Calculated properties

r2SCAN+rVV10 run on C8H14N4S in P-1 finished: electron m* at 13° relative to [011] = 7.1 m₀, electron m* at 17° relative to [1−11] = 24 m₀, electron m* at 6° relative to [110] = 42 m₀
r²SCAN run on Cr2Na3PuS6 in C2/m finished: electron effective mass along [010] = 1.1 m₀, electron m* at 7° relative to [101] = 1.2 m₀, electron m* at 2° relative to [10−1] = 3.7 m₀
r2SCAN+U run on Cr3MgO24S6 in P1 finished: electron m* at 11° relative to [101] = 16 m₀, electron m* at 17° relative to [11−1] = 39 m₀
r²SCAN run on PtCrSnO6 in P42nm finished: effective mass of electrons in the (001) plane = 4.1 m₀, electron effective mass along [001] = 6.4 m₀